Calculated properties

* BaAgIn4 in Cmcm: r²SCAN with the coupling to phonons Sommerfeld coefficient γ in r2SCAN 7.35 mJ/(mol K²)
* 1H-CaAlSi: r²SCAN with the coupling to phonons Sommerfeld coefficient γ in r2SCAN 4.16 mJ/(mol K²)
* CaRhAs2 in Pnma: r²SCAN with the coupling to phonons Sommerfeld coefficient γ in r2SCAN 5.82 mJ/(mol K²)
* BaPtGe3 in I4mm: r²SCAN with the coupling to phonons Sommerfeld coefficient γ in r2SCAN 4.92 mJ/(mol K²)
* Pd5Al3 in Pbam: r²SCAN with the coupling to phonons Sommerfeld coefficient γ in r2SCAN 8.34 mJ/(mol K²)